Simulation summary

Formula	Space group	Case	Method	Surface energy [J/m²]
Th2RuSi3	Imm2	(105) surface	DFT (r2SCAN)	1.36
LiPaO$_3$(11-26) surface	R3c, #161	-	DFT (r2SCAN)	1.09
BiScTeO$_6$(10-10) surface	P-31c, #163	terminated by Sc (out of ScTe), with 2 O, 2 O, Te (out of ScTe) and 2 O beneath	DFT (r2SCAN)	1.08
monoclinic Pt$_3$Si(110) surface	-	film 9.1 angstroms in thickness	DFT (r2SCAN)	1.53